Calculations on Na2CdUS4 (sodium cadmium uranium sulfide) in P2/m, monoclinic with r²SCAN yield a saturation magnetisation μ_0M_s of 0.13 T.